Calculated properties

rhombohedral Cd4PbS3Te2 (R3m) by PBEsol → cell volume (hexagonal axes) 907.5 Å³, number of formula units Z 3, volume per atom 30.25 Å³